Calculated properties

At the DD-RSH-CAM level, N(i) in cubic trihafnium tetranitride (I-43d) shows a (+/0) donor level above the valence band of 0.51 eV, a (+/0) donor level below the conduction band of 1.36 eV, a (0/-) acceptor level above the valence band of 0.60 eV and a (0/-) acceptor level below the conduction band of 1.28 eV.

At the DD-RSH-CAM level, Mg on Zn's site in MgZnS2 (P-4m2) (remark: further charges may be stable) shows a (2+/0) transition level above the valence band of 0.12 eV and a (2+/0) transition level below the conduction band of 4.59 eV.

According to HSE06, Nb vacancy in monoclinic AlNbO4 (C2/m) has a (0/-) acceptor level above the valence band of 1.88 eV, a (0/-) acceptor level below the conduction band of 3.24 eV, a (-/2-) double acceptor level above the valence band of 2.92 eV and a (-/2-) double acceptor level below the conduction band of 2.19 eV.

According to HSE06, F(S) in Mg4CdS5 (I-4m2) (4f site at (0, 0.5, 0.05)) has a (+/-) transition level above the valence band of 2.64 eV and a (+/-) transition level below the conduction band of 1.10 eV.

According to HSE06, V(Ti) in n = 2 Ruddlesden–Popper Sr3Ti2O7 has a (2+/+) double donor level above the valence band of 0.85 eV, a (2+/+) double donor level below the conduction band of 2.61 eV, a (+/0) donor level above the valence band of 0.88 eV, a (+/0) donor level below the conduction band of 2.58 eV, a (0/2-) transition level above the valence band of 1.31 eV and a (0/2-) transition level below the conduction band of 2.14 eV.

According to r2SCAN with HSE06 band edges, C(O) in orthorhombic perovskite barium metatitanate (at (0.5, 0.24, 0.27) on a 4e lattice site) (remark: By its imaginary polar vibration the perfect crystal would distort at 0 K, and these numbers are for the undistorted form) has a (-/2-) double acceptor level above the valence band of 2.58 eV and a (-/2-) double acceptor level below the conduction band of 1.16 eV.

At the HSE06 level, interstitial Na in KNaS (Pnma) shows a (+/0) donor level above the valence band of 3.54 eV and a (+/0) donor level below the conduction band of 0.07 eV.

At the r2SCAN level, Tl(Al) in a-Al2O3 (site-averaged) (remark: the same calculation in HSE06 failed its lab check; a learned potential made the glass) shows a (+/0) donor level above the valence band of 0.02 eV, a (0/-) acceptor level above the valence band of 2.34 eV, a (-/2-) double acceptor level above the valence band of 1.68 eV and a (0/2-) transition level above the valence band of 2.01 eV.